DFT results

[r2SCAN+U] CsFe2P5O16 (Pc): total spin moment per formula unit = 0.00 μB
[PBE0] MgBeO2 (I-42d): total spin moment per formula unit = 0.00 μB
[r2SCAN+U] orthorhombic lanthanum yttrium oxide: total spin moment per formula unit = 0.00 μB
[PBE+D3(BJ)] ZrMo2ReS8 (P3m1): total spin moment per formula unit = 0.48 μB
[r²SCAN] Li4SeO5 (I4): total spin moment per formula unit = 0.00 μB
[r2SCAN+rVV10] CsNi2Se3 (R-3m): total spin moment per formula unit = 0.00 μB
[HSE06] TaMnCu6 (P4/mmm) (remark: another spin order may be lower): total spin moment per formula unit = 4.20 μB
[r2SCAN+rVV10] Mg2GaTaO6 (R3): total spin moment per formula unit = 0.00 μB
[SCAN] Ba3AlO (Imma) (remark: the magnetic order is undecided): total spin moment per formula unit = 0.00 μB
[HSE06] Ag2CdGeS4 (Pc): total spin moment per formula unit = 0.00 μB
[HSE06] Gd7GaNbV7O32 (Cm) (remark: the magnetic order is undecided): total spin moment per formula unit = 7.00 μB
[r²SCAN] IrMn7 (Fm-3m): total spin moment per formula unit = 27.78 μB
[r²SCAN] Ti5Ru3 (Im-3m) (remark: other calculations of this phase find no net moment): total spin moment per formula unit = 2.81 μB
[MVS] WCo4Pt (F-43m) (remark: another spin order may be lower): total spin moment per formula unit = 6.22 μB
[LDA] Cu2As2O7 (C2/m) (remark: doubtful: the run may have ended in a false, metastable or unconverged electronic or spin state): total spin moment per formula unit = 0.00 μB
[r²SCAN] PtSnO4 (P2/m): total spin moment per formula unit = 0.00 μB
[r²SCAN] Fe6Sn2Si (P-62m): total spin moment per formula unit = 13.69 μB
[optB86b-vdW] GdB6 (gadolinium hexaboride) (Pm-3m) (remark: in its own antiferromagnetic order): total spin moment per formula unit = 0.00 μB
[r2SCAN+rVV10] NbI2Br2 (Immm): total spin moment per formula unit = 0.00 μB
[PBEsol] MnAu5 (Amm2) (remark: not the ground state): total spin moment per formula unit = 4.29 μB
[r²SCAN] U2RhC2 (I4/mmm): total spin moment per formula unit = 2.69 μB
[r²SCAN] CePt2B2 (Fddd) (remark: the magnetic order is undecided): total spin moment per formula unit = 0.00 μB
[r2SCAN+rVV10] CsAlF4 (P-62m): total spin moment per formula unit = 0.00 μB
[r²SCAN] Pt2MnAl (I4/mmm) (remark: the magnetic order is undecided): total spin moment per formula unit = 0.00 μB
[r²SCAN] Zr2Co2Al (Immm): total spin moment per formula unit = 0.00 μB
[LAK] CsCl-type YRh: total spin moment per formula unit = 0.00 μB
[r2SCAN+rVV10] Na2Al2O(BO3)2 (P312): total spin moment per formula unit = 0.00 μB
[r2SCAN+rVV10] MnS2 (manganese disulfide) (P-3m1) (remark: other calculations of this phase find no net moment): total spin moment per formula unit = 3.0 μB
[MS-B86bl] VRuF6 (R-3): total spin moment per formula unit = 1.00 μB
[PBEsol] MnFeGe (P63/mmc) (remark: other calculations of this phase find no net moment): total spin moment per formula unit = 2.81 μB
[r²SCAN] Y2MgCo (P4/mmm): total spin moment per formula unit = 1.03 μB
[r²SCAN] Ca4Ta2O9 (P3c1): total spin moment per formula unit = 0.00 μB